formula	space group	theory	resistivity × MFP, worst axis [×10⁻¹⁶ Ω m²]
rhombohedral Zr2AsTe2	No. 166	r2SCAN+rVV10	91.1